Simulation summary

Ba₈V₇O₂₂ in C2/m by r²SCAN+U (remark: without LO-TO splitting) -> maximum zone-center phonon frequency (no LO-TO splitting) 917 cm-1
KRuO₄ in I4₁/a by r2SCAN -> E_above_hull 0.0 meV per atom, E_coh per atom 4.31 eV per atom, volumetric mass density 3.37 g/cm³ [observed: density = 3.32 g/cm³]
KAs(001) covered by PtSi(100) by r²SCAN+rVV10 with HSE06 band edges (remark: this method failed a lab check: a barrier's change between two metals on one substrate) -> Schottky barrier Φ_n 0.97 eV, Schottky barrier Φ_p 0.37 eV
Cu₂ZnSnS₄ in I-42m, holes by r²SCAN + SOC (remark: The undoped crystal's own electrons and holes change the coefficient by 10 μV/K or more up to 10¹⁹ per cm³ at 600 K and up to 10²⁰ at 900 K, and the second set's often at heavier doping and lower temperature too. Those values, of which some even have their sign reversed, hang on the gap, and on giving electrons and holes the same relaxation time. r2SCAN usually makes a gap too narrow. HSE06 gives these bands a gap of 1.16 eV) -> Seebeck coefficient (1e+18 cm⁻³ doping, 600 K) -47 uV/K, Seebeck coefficient (1e+19 cm⁻³ doping, 600 K) 426 uV/K, Seebeck coefficient (1e+20 cm⁻³ doping, 600 K) 288 uV/K, Seebeck coefficient (1e+21 cm⁻³ doping, 600 K) 130 uV/K
SrAsO₃ in P1 by r2SCAN -> C45 -7.6 GPa, C46 -0.9 GPa, C56 5.1 GPa
Ra₃Bi₂O₆ in I4/mmm by r2SCAN -> electron effective mass 0.62 m_0
CaCoRuGe₂ in I-4m2 by optB88-vdW -> frequency of the lowest Γ-point optical mode (negative values denote imaginary frequencies) 120.2 cm-1
Cu3Mg3(AsO4)4 in P21/c by r²SCAN+U -> E_above_hull 11 meV per atom, volumetric mass density 4.36 g/cm³